{"formula": "Bi2Sb4SeTe8", "sg": "P3m1", "case": "neutral Cu interstitial, 45-atom cell, from the pure elements", "xc": "rVV10", "formation energy [eV]": 0.8}
{"formula": "ZrBr (zirconium monobromide)", "sg": "R-3m", "xc": "optB86b-vdW", "formation energy [eV per atom]": -1.0}
{"formula": "Na₂SO₃ (sodium sulphite)", "sg": "P-3", "xc": "r²SCAN", "mean phonon frequency (Na) [cm-1]": 181, "mean phonon frequency (S) [cm-1]": 513, "mean phonon frequency (O) [cm-1]": 429}
{"formula": "Ti2Pd on 6H-SiC(000-1)", "xc": "r²SCAN", "interface energy [J/m²]": 1.23}
{"formula": "BaCaMgSe₃", "sg": "Cmcm", "xc": "r2SCAN+rVV10", "hole mass (along c) [m_e]": 0.44, "hole mass (along a) [m_e]": 1.6, "hole mass (along b) [m_e]": 4.2}
{"formula": "karrooite (magnesium dititanate)", "sg": "Cmcm", "case": "for T = 600 K", "xc": "r²SCAN", "lattice thermal conductivity (a) [W/(m K)]": 5.6, "lattice thermal conductivity (b) [W/(m K)]": 4.7, "lattice thermal conductivity (c) [W/(m K)]": 4.8}
{"formula": "La₄Cu₄O₄Se₃S", "sg": "P4mm", "xc": "r²SCAN", "largest Pockels coefficient [pm/V]": 0.61, "largest n3r [pm/V]": 10.8, "largest n3r over the permittivity along the field [pm/V]": 0.51}
{"formula": "MnSn₃", "sg": "P-1", "xc": "r²SCAN", "theoretical band gap with spin-orbit coupling [eV]": 0.00}
{"formula": "W₂ZnS₄", "sg": "Fd-3m", "xc": "PET-MAD-S 1.6 (machine-learned potential)", "remark": "without LO-TO splitting", "highest zone-center phonon [cm⁻¹]": 463}
{"formula": "C₂₄H₂₀BRb (rubidium tetraphenylborate)", "sg": "I-42m", "case": "holes in the valence band", "xc": "r2SCAN + SOC", "remark": "The holes are so heavy that they may hop rather than move in bands, which the calculation assumes", "Seebeck coefficient at 900 K (doping 1e+18 per cm³) [μV/K]": 820, "Seebeck coefficient at 900 K (doping 1e+19 per cm³) [μV/K]": 622, "Seebeck coefficient at 900 K (doping 1e+20 per cm³) [μV/K]": 423, "Seebeck coefficient at 900 K (doping 1e+21 per cm³) [μV/K]": 219}
{"formula": "K₂CoSnO₄", "sg": "I-4", "xc": "r2SCAN+U", "volume [Å³ per atom]": 16}
{"formula": "paraelectric hexagonal YGaO₃", "case": "holes in the valence band", "xc": "r2SCAN + SOC", "highest power factor over relaxation time (600 K) [×10¹⁰ W/(m K² s)]": 37, "highest power factor over relaxation time (900 K) [×10¹⁰ W/(m K² s)]": 54}
{"formula": "Mg5Ag5Zn2", "sg": "R-3m", "xc": "r²SCAN", "width of hyperbolic range [eV]": 0.00, "mean interband ε2 from 800 to 2500 nm": 42}
{"formula": "Pb₂GeS₄", "sg": "P2₁/c", "xc": "HSE06", "theoretical band gap [eV]": 2.7, "experiment": "band gap = 2.29 eV (α, monoclinic)"}
{"formula": "CsRuTeO₆", "sg": "Imma", "xc": "r²SCAN", "distance to the next valence band of its spin [eV]": 0.00}
{"formula": "CsCdAuS2", "sg": "Cmme", "case": "holes", "xc": "r2SCAN + SOC", "Seebeck coefficient at 600 K (doping 1e+18 per cm³) [μV/K]": 679, "Seebeck coefficient at 600 K (doping 1e+19 per cm³) [μV/K]": 481, "Seebeck coefficient at 600 K (doping 1e+20 per cm³) [μV/K]": 291, "Seebeck coefficient at 600 K (doping 1e+21 per cm³) [μV/K]": 124}
{"formula": "BaSb₂F₁₂ (barium hexafluoroantimonate)", "sg": "P-1", "xc": "r2SCAN+rVV10", "formation energy [eV per atom]": -2.9}
{"formula": "Ba₃PuO₆", "sg": "P2₁/c", "xc": "r2SCAN+U", "energy above hull [meV/atom]": 0.0, "density [g/cm³]": 6.84}
{"formula": "Tl2PtI4Br2", "sg": "C2/m", "xc": "r2SCAN+rVV10", "field gradient Vzz (Tl) [×10²¹ V/m²]": -4.51, "field gradient's asymmetry (Tl)": 0.73, "field gradient Vzz (I) [×10²¹ V/m²]": 75.2, "field gradient's asymmetry (I)": 0.08, "quadrupole coupling size (I) [MHz]": 1251, "highest NQR line (I) [MHz]": 375}
{"formula": "K₂SiAs₂", "sg": "Ibam", "case": "electrons in the conduction band", "xc": "HSE06 + SOC", "Seebeck coefficient at 600 K (doping 1e+18 per cm³) [μV/K]": -632, "Seebeck coefficient at 600 K (doping 1e+19 per cm³) [μV/K]": -435, "Seebeck coefficient at 600 K (doping 1e+20 per cm³) [μV/K]": -243, "Seebeck coefficient at 600 K (doping 1e+21 per cm³) [μV/K]": -101}
{"formula": "BaHg₂Br₆", "sg": "C2/c", "xc": "r2SCAN+rVV10", "mean Bader charge (Ba) [e]": 1.58, "mean Bader charge (Hg) [e]": 0.72, "mean Bader charge (Br) [e]": -0.50}
{"formula": "Sc₃Ir₂Ga₄", "sg": "C2/m", "case": "(1 0 0) facet, film thickness 8.5 Å", "xc": "PET-MAD-S 1.6 (machine-learned potential)", "surface energy [J/m²]": 1.8}
{"formula": "MnCoIrSi", "sg": "F-43m", "case": "double counting: fixed, kelvin: 1200", "xc": "PBEsol+DMFT at 1200 K with a fixed double counting, paramagnetic", "paramagnet's gap by DMFT [eV]": 0.0, "paramagnet's largest lasting local moment along one axis by DMFT [μB]": 3.40, "largest instantaneous local moment along one axis by DMFT [μB]": 3.57}
{"formula": "YZn₂Ga₂", "sg": "I4/mmm", "case": "pressure: 1.5 GPa", "xc": "HSE06", "lowest optical phonon at the zone centre (negative if imaginary) [cm⁻¹]": 84.53}
{"formula": "Zn₁₅Ga", "sg": "P-6m2", "xc": "r²SCAN", "interband ε2 (0.5 eV)": 45, "interband ε2 (0.75 eV)": 15, "interband ε2 (1 eV)": 10, "interband ε2 (1.25 eV)": 22, "interband ε2 (1.5 eV)": 36, "interband ε2 (2 eV)": 56}
{"formula": "BaIn₂O₄", "sg": "P2₁/m", "case": "In-site Sn (Sn_In), site multiplicity 2, Wyckoff letter e, coordinates 0.84 0.25 0.89", "xc": "HSE06", "transition level above valence band (+1/0) [eV]": 3.67, "transition level below conduction band (+1/0) [eV]": 0.03}
{"formula": "KY₂CuS₄", "sg": "Cmcm", "case": "(1 0 0) facet, outermost layer KY₂CuS₄, subsurface KY₂CuS₄", "xc": "r²SCAN", "surface energy [J/m²]": 0.9}
{"formula": "Ti₂NiPdCu₂In₂", "sg": "P-4m2", "xc": "r²SCAN", "formation energy [eV per atom]": -0.3}
{"formula": "ScZrAu₂", "sg": "Pm", "xc": "r²SCAN", "elastic constant (C11) [GPa]": 163, "elastic constant (C12) [GPa]": 108, "elastic constant (C13) [GPa]": 73.1, "elastic constant (C22) [GPa]": 204, "elastic constant (C23) [GPa]": 103, "elastic constant (C33) [GPa]": 232}
{"formula": "Tl2MnSiSe4", "sg": "I-42m", "case": "(100) surface, 4.0 Å film", "xc": "HSE06", "remark": "not the ground state", "mean distance to the nearest neighbour [Å]": 2.581, "distance between the film's outermost nuclei [Å]": 2.448, "shortest distance between two atoms [Å]": 2.299}
{"formula": "Mg₂VCl₆", "sg": "C2/m", "xc": "r2SCAN+U+rVV10", "layer strain when freed [%]": 0.0, "layer spacing in the crystal [Å]": 5.83, "shortest contact between layers [Å]": 3.71}
{"formula": "AgGaTeS", "sg": "Cc", "xc": "r2SCAN+rVV10", "electron effective mass [electron masses]": 0.14}